Calculated properties

1. MgCdSe₂ (R3m, rhombohedral): PBEsol on HSE06 bands with spin–orbit coupling electron mobility at 300 K (mean over directions) 416.7 cm²/(V s), electron mobility at 300 K (in the basal plane) 422.1 cm²/(V s), electron mobility at 300 K (along c) 405.9 cm²/(V s), hole mobility at 300 K (mean over directions) 36.62 cm²/(V s), hole mobility at 300 K (in the basal plane) 49.65 cm²/(V s), hole mobility at 300 K (along c) 10.58 cm²/(V s)
2. Mg₃ZnO₄ (P3m1, trigonal), -2% uniaxial deformation along [0001]: PBEsol on HSE06 bands with spin–orbit coupling electron mobility at 300 K (mean over directions) 177.3 cm²/(V s), electron mobility at 300 K (along the stress) 124.4 cm²/(V s), electron mobility at 300 K (across the stress, on average) 203.7 cm²/(V s)